DFT results

orthorhombic sodium potassium fluorosilicate (Pnma, No. 62) by r²SCAN => mean Bader charge on potassium atoms 0.92 e, mean Bader charge on sodium atoms 0.92 e, mean Bader charge on silicon atoms 3.41 e, mean Bader charge on fluorine atoms -0.88 e
monoclinic ZnIn₅Ga₄ (C2/m, No. 12) by r²SCAN => mean Bader charge on zinc atoms 0.03 e, mean Bader charge on indium atoms 0.08 e, mean Bader charge on gallium atoms -0.11 e
NiCu6Ga (I4/mmm) by r²SCAN => mean Bader charge on nickel atoms -0.21 e, mean Bader charge on copper atoms -0.02 e, mean Bader charge on gallium atoms 0.34 e
La12Co6Sn (Im-3) by r²SCAN => mean Bader charge on lanthanum atoms 0.88 e, mean Bader charge on cobalt atoms -1.34 e, mean Bader charge on tin atoms -1.90 e
BaPtZn2 (R-3m) by r²SCAN => mean Bader charge on barium atoms 1.24 e, mean Bader charge on platinum atoms -1.38 e, mean Bader charge on zinc atoms 0.07 e
tetragonal TmNi₁₀Si₂ (P4/nmm, No. 129) by r²SCAN => mean Bader charge on thulium atoms 1.69 e, mean Bader charge on nickel atoms -0.25 e, mean Bader charge on silicon atoms 0.39 e
C30H36N2O2 (P-1) by r2SCAN+rVV10 => mean Bader charge on carbon atoms 0.12 e, mean Bader charge on hydrogen atoms 0.05 e, mean Bader charge on oxygen atoms -1.25 e, mean Bader charge on nitrogen atoms -1.33 e
rhombohedral Rb₄CePm₃S₈ (R3̄m, No. 166) by r2SCAN+rVV10 => mean Bader charge on rubidium atoms 0.80 e, mean Bader charge on cerium atoms 1.88 e, mean Bader charge on promethium atoms 1.96 e, mean Bader charge on sulfur atoms -1.37 e
Ti10Si7 (P-31m) by r²SCAN => mean Bader charge on titanium atoms 1.19 e, mean Bader charge on silicon atoms -1.70 e
tetragonal Pd₅Cu₄Ga (P4/mmm, No. 123) by r²SCAN => mean Bader charge on palladium atoms -0.33 e, mean Bader charge on copper atoms 0.24 e, mean Bader charge on gallium atoms 0.69 e
Y4NiZn3 (P4/mmm) by r²SCAN => mean Bader charge on yttrium atoms 1.48 e, mean Bader charge on nickel atoms -1.67 e, mean Bader charge on zinc atoms -1.41 e
PaRuPt2 (P4/mmm) by r²SCAN => mean Bader charge on protactinium atoms 1.74 e, mean Bader charge on ruthenium atoms -0.27 e, mean Bader charge on platinum atoms -0.74 e
hexagonal ordered WTe₀.₅S₁.₅ (P6̄m2, No. 187) by r2SCAN+rVV10 => mean Bader charge on tungsten atoms 1.27 e, mean Bader charge on tellurium atoms -0.29 e, mean Bader charge on sulfur atoms -0.75 e
monoclinic C₆H₉N₂O₅P (Cc, No. 9) by r2SCAN+rVV10 => mean Bader charge on carbon atoms 0.43 e, mean Bader charge on hydrogen atoms 0.40 e, mean Bader charge on phosphorus atoms 3.88 e, mean Bader charge on oxygen atoms -1.46 e, mean Bader charge on nitrogen atoms -1.36 e
rhombohedral Ir₃AuBi₈ (R3̄, No. 148) by r2SCAN+rVV10 => mean Bader charge on iridium atoms -0.83 e, mean Bader charge on gold atoms -0.65 e, mean Bader charge on bismuth atoms 0.39 e
tetragonal Ca₂MgPd₃Sb₄ (P4̄m2, No. 115) by r²SCAN => mean Bader charge on calcium atoms 1.46 e, mean Bader charge on magnesium atoms 1.59 e, mean Bader charge on palladium atoms -0.78 e, mean Bader charge on antimony atoms -0.55 e